{"formula": "tetragonal Mg30CoFeO32", "sg": "P4/mmm, #123", "xc": "r²SCAN+U", "Co–O nearest-neighbor distance [Å]": 2.07, "Mg–O nearest-neighbor distance [Å]": 2.07, "Fe–O nearest-neighbor distance [Å]": 2.13}
{"formula": "monoclinic NiSbAs", "sg": "P2/m, #10", "xc": "r2SCAN", "Ni–As nearest-neighbor distance [Å]": 2.45, "Ni–Sb nearest-neighbor distance [Å]": 2.46}